| compound | space group | theory | remark | result |
|---|---|---|---|---|
| MnPb4Se2Te3 | I4mm, No. 107 | PET-OMat-S (machine-learned potential) | not the ground state | unit cell volume (20 atoms) 630.6 Å³ |
| NaRuO5As | C2/c, No. 15 | r2SCAN meta-GGA | - | unit cell volume 382.4 Å³; number of formula units Z 4 |
| IrCdNaH6 | F-43m, No. 216 | PET-OMat-S (machine-learned potential) | - | unit cell volume 344.5 Å³; number of formula units Z 4; volume per atom 9.570 Å³ |
| Hf2TaGe2 | P4/mbm | r2SCAN meta-GGA | - | unit cell volume (10 atoms) 178.6 Å³ |
| In2ZnCu | P63/mmc, No. 194 | DFT (PBEsol) | - | unit cell volume 154.8 Å³; number of formula units Z 2; volume per atom 19.35 Å³ |
| Sr2YGaO5 | Cc | r2SCAN+U | - | unit cell volume 1482 Å³; number of formula units Z 12 |
| Mg2CdZnTe4 | Pmm2 | r2SCAN meta-GGA | - | unit cell volume 262.2 Å³; number of formula units Z 1 |
| BiTe2 | C2/m, No. 12 | PET-OMat-S (machine-learned potential) | - | unit cell volume (Z = 4) 428.7 Å³ |
| BaTiO3 | P63/mmc | DFT (PBEsol) | - | unit cell volume 143.6 Å³; number of atoms in the cell 10 |
| CoRb2I4 | P21/m, No. 11 | r2SCAN+rVV10 | - | unit cell volume (Z = 2) 582.5 Å³; volume per atom 41.61 Å³ |
| Al2SnO7B2 | R32, No. 155 | r2SCAN meta-GGA | - | unit cell volume (hexagonal axes) 499.7 Å³; number of formula units Z 3 |
| Ta2HfSi6 | C222, No. 21 | PET-OMAD-S (machine-learned potential) | - | unit cell volume (Z = 2) 265.8 Å³ |
| Pd2CuAu | P4/mmm | r2SCAN meta-GGA | - | unit cell volume (4 atoms) 59.01 Å³ |
| Li4SiO4 | Cmcm, No. 63 | rigid-ion Morse (force field) | - | unit cell volume 332.3 Å³; number of atoms in the cell 36 |
| monoclinic GaTe | C2/m, No. 12 | MACE-MPA-0+D3(BJ) (machine-learned potential) | - | unit cell volume (24 atoms) 702.3 Å³ |
| SnAuAg2 | P3m1, No. 156 | PET-OMat-S (machine-learned potential) | - | unit cell volume 80.22 Å³; number of atoms in the cell 4 |
| Zn3HgCd3S7 | R3m, No. 160 | DFT-LDA | - | unit cell volume (hexagonal axes, Z = 3) 919.1 Å³ |
| AgYMg2 | F-43m, No. 216 | vdW-DF-C09 | - | unit cell volume 344.1 Å³; number of atoms in the cell 16 |
| Sb2GaP2As | P3m1, No. 156 | MACE-MPA-0 (machine-learned potential) | - | unit cell volume 179.1 Å³; number of atoms in the cell 6 |
| MoWCo6 | Cmmm | DFT (PBEsol) | - | unit cell volume 180.3 Å³; number of atoms in the cell 16 |
| AuPd12Ge3 | P4/mmm, No. 123 | r2SCAN meta-GGA | - | unit cell volume (Z = 1) 240.8 Å³; volume per atom 15.05 Å³ |
| Au5Ni | Cmmm, No. 65 | HSE06 hybrid DFT | - | unit cell volume (12 atoms) 197.2 Å³ |
| B3As2Sb | I-4m2, No. 119 | PET-OMat-S (machine-learned potential) | - | unit cell volume (Z = 2) 185.0 Å³ |
| Mo2ThAcRa4O12 | Pm, No. 6 | HSE06 hybrid DFT | - | unit cell volume (40 atoms) 682.8 Å³; volume per atom 17.07 Å³ |